Simulation summary

Compound	Symmetry	System	Method	Remark	Result
KCaWReO₈	No. 13	-	r2SCAN meta-GGA	-	G-modulus 24 GPa; Young's modulus 61 GPa
ditellurium pentoxide	No. 4	-	r²SCAN+rVV10	-	separation between the STH level and the top of the valence band 1.67 eV; energy gain upon hole self-trapping 0.411 eV
ScRuB2	Pnma	-	r2SCAN meta-GGA	-	Sc 3d PDOS at E_F (states/eV/Sc atom) 0.42; Ru 4d PDOS at E_F (states/eV/Ru atom) 0.99; B 2p PDOS at E_F (states/eV/B atom) 0.24
InAlP2	I-42d	-	RPBE	-	cell volume per atom 24 Å3/atom
Ca₂RuH₆	No. 225	-	r2SCAN meta-GGA	-	average self-force constant of Ca 90 N/m; average self-force constant of Ru 484 N/m; average self-force constant of H 82 N/m
La3Sc7Ir4	C2/m	-	r2SCAN meta-GGA	-	Ir 5d PDOS per atom integrated over occupied states 8.1; centroid of the occupied Ir 5d PDOS (E_F = 0) -2.72 eV
aluminum niobate	No. 216	under 8 GPa	r²SCAN+D3(BJ)-ATM	without LO-TO splitting	top zone-centre optical mode 1149 cm⁻¹
BaCo₂P₂	No. 139	-	r²SCAN+rVV10	the magnetic order is undecided	maximum local magnetic moment 0.53 Bohr magnetons; spontaneous magnetization 0.13 T; abs((N_↑ − N_↓)/(N_↑ + N_↓)) at E_F 40 %; min(E_non-FM) − E_FM 1 meV per magnetic atom
SnSi₂Ge₂O₉	No. 5	-	DFT (PBEsol)	-	cell volume per atom 12 Å3/atom
Zr₃Ba on SiO₂	-	-	r²SCAN with HSE06 band edges	a learned potential made the glass; doubtful	p-SBH 6.43 eV
Nb₄S₇Se	No. 8	-	r2SCAN meta-GGA	doubtful: it includes the strain energy of another functional's geometry	formation enthalpy -1.2 eV/atom
SrCu₂SiAs	No. 107	-	SG4	-	formation enthalpy -0.5 eV/atom
K₂VP₂S₇	No. 12	-	r²SCAN+rVV10	-	unsigned quadrupole coupling constant (QCC) of V 6.57 MHz; highest-frequency V NQR line 1.28 MHz
La₆NiAu₂N	No. 14	-	r2SCAN meta-GGA	-	Au 5d PDOS per atom integrated over occupied states 9.5; centroid of the occupied Au 5d PDOS (E_F = 0) -4.98 eV; N 2p PDOS per atom integrated over occupied states 3.9; centroid of the occupied N 2p PDOS (E_F = 0) -3.13 eV
Ag₃Sn₄Se₈	No. 12	-	r²SCAN+rVV10	-	ρλ product along the least favorable axis 24.0 ×10⁻¹⁶ Ω m²
SrMg₂PtIn	No. 107	-	vdW-DF2	-	DOS within ~0.4 eV of E_F 0.539 states/eV per atom